Simulation summary

optB88-vdW predicts that Zr3TiB2 in Cm has a cell volume of 190.8 Å³ and a number of atoms in the cell of 12.